crystal & space group & method & result \\
\hline
Zn₂FeF₆ & C2/m & r2SCAN+U & net magnetic moment 0.0 μB/atom \\
La₂MnZnC & P4/mmm & r2SCAN & shear modulus 41.6 GPa; Young's modulus 104 GPa; Poisson ratio 0.25; density 6.10 g/cm³; hydrostatic bulk modulus 70.0 GPa; universal anisotropy index 0.87 \\